DFT results

Compound; Space group; Case; Functional; Result
WZ InAs; -; under uniaxial strain of +2% in the [11-20] direction, other dimensions fixed; GFN1-xTB (tight binding); lowest q = 0 optical phonon frequency ν_opt (minus sign if imaginary) 20.25 cm⁻¹
Rb₆OTe₂; P-3m1, trigonal; -; PBEsol+D4; "lowest q = 0 optical phonon frequency ν_opt (minus sign if imaginary) 26.33 cm⁻¹; mean electronic dielectric constant ε_∞ 4.236; long-wavelength index of refraction (isotropic average) 2.058"
CdHg₅S₄Te₂; P3m1, trigonal; uniaxial [11-20] strain of +2%; Stillinger-Weber (force field); lowest q = 0 optical phonon frequency ν_opt (minus sign if imaginary) 23.28 cm⁻¹
Cu3Au-type ZrPt₃; -; -; HSE06 hybrid DFT; lowest q = 0 optical phonon frequency ν_opt (minus sign if imaginary) 115.3 cm⁻¹
BaFCl; P-6m2, hexagonal; -; GGA-PBEsol; "lowest q = 0 optical phonon frequency ν_opt (minus sign if imaginary) 94.66 cm⁻¹; average lattice thermal conductivity at 300 K 1.536 W m⁻¹ K⁻¹; κ_ph ∥ c at 300 K 1.258 W m⁻¹ K⁻¹; average κ_L at 300 K (isotopically pure) 1.538 W m⁻¹ K⁻¹"
SnSeS₄; P2/m, monoclinic; -; optB88-vdW; lowest q = 0 optical phonon frequency ν_opt (minus sign if imaginary) 71.68 cm⁻¹
NiCu₃Ag₂; P-3m1, trigonal; -; PET-OMAD-S (machine-learned potential); lowest q = 0 optical phonon frequency ν_opt (minus sign if imaginary) 50.36 cm⁻¹
Cs₅AgCl₄; I4/mmm, tetragonal; -; HSE06 hybrid DFT; lowest q = 0 optical phonon frequency ν_opt (minus sign if imaginary) 16.51 cm⁻¹